Simulation summary

formula & symmetry & theory & remark & net magnetic moment μ [μB per atom] \\
\hline
Ti5VIr6 & Immm & DFT-r2SCAN & - & 0.00 \\
RbCuFeBr5 & P1 & r2SCAN+U+rVV10 & - & 0.00 \\
Ta4AlC3 & P63/mmc & DFT-r2SCAN & - & 0.00 \\
Fe4Ge3 & C2/m & DFT-r2SCAN & the magnetic order is undecided & 0.03 \\